Simulation summary

Compound	Symmetry	Case	Theory	Remark	Result
WAl3	Pmm2	neutral Al vacancy (site 1 of 3), 32-atom cell, Al-rich	r²SCAN	-	defect formation enthalpy ΔHf 1.28 eV
Mg4LaY	F-43m	biaxial ε∥ = -3%, (110) plane	r2SCAN+rVV10	-	calculated electronic band gap 0.00 eV
perovskite LuGaO3	Pnma	-	r²SCAN	-	shortest Ga–O distance 1.97 Å; shortest Lu–O distance 2.18 Å
SrTiO3 (strontium titanium trioxide)	R-3	-	PBEsol+DMFT	-	maximum dynamically screened moment of a d shell in the paramagnetic state 0.010 μB; highest instantaneous on-site magnetic moment of the d electrons 1.165 μB
monoclinic ZnWO4 (111)/wolframite InNbO4 (11-1) stack	-	-	r2SCAN+rVV10	-	work of separation (WoS) 1.06 J/m^2; minimum distance across the interface d_min 2.07 Å; interface dipole Δ 0.45 eV
InTiS2	R-3m	-	r²SCAN	metallic, and in good metals electrons carry most of the heat	B/G 2.11; longitudinal wave speed cL 4.17 km s⁻¹; transverse elastic wave velocity vt 2.25 km s⁻¹; mean sound velocity vm 2.51 km s⁻¹; Debye temperature TD 269 K; minimum lattice contribution to the thermal conductivity 0.63 W m-1 K-1
Gd(SH)2Cl	P2_1/m	-	HSE	-	calculated electronic band gap 3.34 eV
WMo	Cmmm	(110) surface, ending in W over Mo	r²SCAN	-	electron work function 4.33 eV